Computed values

r²SCAN gives monoclinic ordered Sr0.5Ca0.5Co2Ga2 (P2/c) (2/2 superlattice) an average distance d_avg from Sr to the 18 nearest atoms of 3.320 Å and an average distance d_avg from Ca to the 18 nearest atoms of 3.300 Å.